Computed values

[HSE06] Hg1 Li2 Se4 Si1 (I4̄, #82) (remark: without LO-TO splitting): highest-frequency Γ mode without LO–TO splitting = 417 1/cm
[r2SCAN] SrLaS2F (P4/nmm): mean on-site interatomic force constant (IFC) for Sr = 94 N/m, mean on-site interatomic force constant (IFC) for La = 130 N/m, mean on-site interatomic force constant (IFC) for S = 82 N/m, mean on-site interatomic force constant (IFC) for F = 76 N/m
[r2SCAN] Al4 Ni3 Ru2 W1 (P4mm, #99): theoretical VBM–CBM gap = 0.00 eV
[r2SCAN] Hf1 Mg2 S4 (P4₁22, #91): electric field gradient (EFG) V_zz at hafnium nuclei = -1.75 ×10²¹ V/m², EFG asymmetry parameter η at the Hf site = 0.72, magnitude of the Hf quadrupole coupling constant = 143 MHz, highest-frequency Hf NQR line = 28.9 MHz
[HSE06] Fe1 O4 P1 (C222₁, #20): theoretical VBM–CBM gap = 4.29 eV
[PBEsol] H1 Rb1 S1 (Cmcm, #63), (001) plane strained biaxially by +2%: lowest zone-center optical phonon frequency (negative if imaginary) = 45.66 1/cm, mean high-frequency relative permittivity = 2.936, direction-averaged n(0) = 1.713
[MACE-MPA-0 (machine-learned potential)] Hf3TaC4 (Cmmm): ΔE_f = -0.97 eV per atom
[HSE06] monoclinic ZrO₂ (P2₁/c, #14), pair made of Zr-site La and H in an interstitial position (remark: shallow levels aren't counted): lowest stable charge state q_min = -2 e
[r2SCAN] Al1 In1 Ni2 Pd2 Ti2 (P4̄m2, #115): avg. Im ε_inter for λ from 800 to 2500 nm = 30
[r2SCAN+rVV10] Ba8 Ga1 N2 (C2/m, #12): volume = 51.5 Å3/atom
[r2SCAN] K2Zn2Be2Si3O11 (Imma): electric field gradient (EFG) V_zz at zinc nuclei = 4.26 ×10²¹ V/m², EFG asymmetry parameter η at the Zn site = 0.92, magnitude of the Zn quadrupole coupling constant = 12.6 MHz, highest-frequency Zn NQR line = 3.37 MHz, electric field gradient (EFG) V_zz at beryllium nuclei = 0.26 ×10²¹ V/m², EFG asymmetry parameter η at the Be site = 0.81
[HSE06+SOC] Li2CaTa2O7 (Cmcm), electrons: Seebeck coefficient α for a doping density of 1e+18/cm³ at 600 K = -594 μV/K, Seebeck coefficient α for a doping density of 1e+19/cm³ at 600 K = -396 μV/K, Seebeck coefficient α for a doping density of 1e+20/cm³ at 600 K = -205 μV/K, Seebeck coefficient α for a doping density of 1e+21/cm³ at 600 K = -48 μV/K